Calculated properties

aluminum fluoride (AlF3) in Im-3 (at 600 K) was studied in r2SCAN meta-GGA, where its phonon frequency at 50% of cumulative κ_lat (grain size 100 nm) equals 204 cm-1 and its phonon frequency at 90% of cumulative κ_lat (grain size 100 nm) equals 491 cm-1. Cd5SSe3Te in R3m was studied in Stillinger-Weber (force field), where its modulus of rigidity (Hill average) equals 28.91 GPa, its VRH Young's modulus equals 73.05 GPa, its elastic stiffness coefficient c11 equals 90.44 GPa, its elastic stiffness coefficient c12 equals 31.88 GPa, its elastic stiffness coefficient c13 equals 29.98 GPa and its elastic stiffness coefficient c33 equals 98.57 GPa.